Computed values

When Ta2V (space group #139) is calculated with PBEsol+DMFT, the electronic heat capacity coefficient is 12.045 mJ/(mol K²).